{"formula": "ordered Hg₀.₅Zn₀.₅Te", "sg": "Pmn2₁", "case": "negative charge carriers (e⁻)", "xc": "r2SCAN + SOC", "remark": "The undoped crystal's own electrons and holes change the coefficient by 10 μV/K or more up to 10¹⁸ per cm³ at 900 K, and the second set's often at heavier doping and lower temperature too. Those values hang on the gap, and on giving electrons and holes the same relaxation time. r2SCAN usually makes a gap too narrow. HSE06 gives these bands a gap of 0.72 eV", "highest power factor over relaxation time (300 K) [×10¹⁰ W/(m K² s)]": 0.80, "highest power factor over relaxation time (600 K) [×10¹⁰ W/(m K² s)]": 2.3, "highest power factor over relaxation time (900 K) [×10¹⁰ W/(m K² s)]": 6.3}
{"formula": "manganese silicon telluride", "sg": "P3̄1c", "xc": "r2SCAN+rVV10", "mean Bader basin volume (Mn) [Å³]": 13.9, "mean Bader basin volume (Si) [Å³]": 16.7, "mean Bader basin volume (Te) [Å³]": 38.1}